a-SiN1.333, Si-site As
functional: HSE06 hybrid DFT
remark: this method missed its lab check in oxides; a learned potential made the glass
standard deviation over sites of the vertical level above valence band (charge 0 to +1): 0.55 eV
standard deviation over sites of the vertical level above valence band (charge 0 to -1): 0.62 eV
standard deviation over sites of the vertical level above valence band (charge -1 to 0): 0.34 eV

NpHI2 [Cm]
functional: r²SCAN+rVV10 shifted to the HSE06 gap
onset of direct absorption at 1 per μm: 3.04 eV
theoretical onset above band gap: 0.06 eV
onset of direct absorption at 10 per μm: 3.18 eV
direct absorption at 589 nm: 0.00 per μm
efficiency of an ideal solar cell 0.5 μm thick by direct absorption: 3.8 %

Ag2Rb4SbP [Amm2, No. 38]
functional: r²SCAN+rVV10
energy above hull: 8 meV/atom
cohesive energy: 2.43 eV/atom
density: 4.37 g/cm³
formation energy with spin-orbit coupling: -0.433 eV/atom

GaRh6Ni [C2/m, No. 12]
functional: r2SCAN meta-GGA
net magnetic moment: 0.21 μB per atom

SnPdBa [P21/c, No. 14]
functional: r2SCAN meta-GGA
interband ε2 (3 eV): 8.2
interband ε2 (5 eV): 5.4

C7H17EuO11 [P-1, No. 2]
functional: r²SCAN+rVV10
electrons per atom (filled shells, Eu 5d): 1.2
band centre from the valence band top (filled shells, Eu 5d): -3.84 eV
electrons per atom (filled shells, Eu 4f): 6.2
band centre from the valence band top (filled shells, Eu 4f): -0.73 eV
electrons per atom (filled shells, H 1s): 0.5
band centre from the valence band top (filled shells, H 1s): -5.37 eV

CoPdCu2In [P3m1], on the lattice of CoPdAu2In
functional: GGA-PBEsol
lowest optical phonon at the zone centre (negative if imaginary): 68.22 cm⁻¹

LiNbO3-type FeScO3 [R3c]
functional: r²SCAN+U
bulk modulus: 195 GPa

Au2Pd3Y2 [C2/m, No. 12]
functional: r2SCAN meta-GGA
field gradient Vzz (Y): 1.99 ×10²¹ V/m²
field gradient's asymmetry (Y): 0.53

SnMn2O4 [Pbam, No. 55]
functional: HSE06 hybrid DFT
theoretical least direct gap: 1.97 eV
theoretical band gap with spin-orbit coupling: 1.97 eV

Al3Ni12Nb [P4/mmm, No. 123]
functional: r2SCAN meta-GGA
shear modulus: 105 GPa
Young's modulus: 269 GPa
Poisson ratio: 0.29
density: 8.12 g/cm³
hydrostatic bulk modulus: 209 GPa
universal anisotropy index: 0.88

V2ZnO6 [Pbcn, No. 60], antisite vanadium on the Zn sublattice
functional: r²SCAN with HSE06 band edges
remark: further charges may be stable
unpaired electrons (charge +3): 0.00
unpaired electrons (charge +2): 1
unpaired electrons (charge +1): 2
unpaired electrons (charge 0): 3
unpaired electrons (charge -1): 4
unpaired electrons (charge -2): 5

Pd4Sr2P3 [I-4m2, No. 119]
functional: r2SCAN meta-GGA
nearest neighbours (Pd–P): 2.35 Å
nearest neighbours (Sr–P): 3.15 Å

cubic PrN(100)/cubic MgS(100) heterojunction, coincidence cell 2
functional: r²SCAN+rVV10 with HSE06 band edges
remark: 4f levels left out
valence offset (film less substrate): 1.69 eV
conduction offset (film less substrate): -1.73 eV

CoScBN [P4/nmm, No. 129]
functional: r²SCAN + SOC
orbital moments (spins along c, Co): 0.006 μB
orbital moments (spins along a, Co): 0.007 μB

K4PoSe [P4/mmm]
functional: r²SCAN+rVV10
electrons per atom (filled shells, K 3p): 6.0
band centre from the valence band top (filled shells, K 3p): -13.62 eV
electrons per atom (filled shells, Po 6p): 5.3
band centre from the valence band top (filled shells, Po 6p): -0.34 eV
electrons per atom (filled shells, Se 4p): 5.4
band centre from the valence band top (filled shells, Se 4p): -0.53 eV